DFT results

We ran r²SCAN on Ti4CoIr3 [I4/mmm, tetragonal] and found that its electron occupation of the 3d subshell per titanium atom is 2.9, its normalized first moment of the occupied Ti 3d projected density of states about E_F is -3.03 eV, its electron occupation of the 3d subshell per cobalt atom is 7.7, its normalized first moment of the occupied Co 3d projected density of states about E_F is -2.82 eV, its electron occupation of the 5d subshell per iridium atom is 8.0 and its normalized first moment of the occupied Ir 5d projected density of states about E_F is -4.05 eV. We ran r²SCAN+U on KMgPuBr6 [P-31c, trigonal] and found that its E_hull is 21 meV per atom and its volumetric mass density is 4.07 g/cc. We ran r²SCAN on ZrPd7Sb2 [I4/mmm] and found that its interband ε_2 averaged over 800–2500 nm is 36. When 3R-MoSeS [R3m] is calculated with r²SCAN and r²SCAN+rVV10, the highest polar longitudinal optical phonon frequency is 443 cm-1. When Sr2HfO4 [Pbam, orthorhombic] is calculated with PET-OMat-S (machine-learned potential), the frequency of the lowest Γ-point optical mode (negative values denote imaginary frequencies) is 51.71 cm-1. When Nb2SeS2 [P21/m, monoclinic] is calculated with r²SCAN+rVV10 (remark: the magnetic order is undecided), the magnetic moment is 0.03 μB/atom. We ran r²SCAN+rVV10 shifted to the HSE06 gap on C8H6N2O2 [P-1, triclinic] and found that its refractive index at 589 nm for light polarized at 28° to a is 1.54, its refractive index at 589 nm for light polarized at 11° to b is 1.99 and its index of refraction at 589 nm for light polarized 14° from the c-axis is 2.71. We ran r²SCAN on Er(IO3)3 [P21/c] and found that its bulk modulus K is 22 GPa.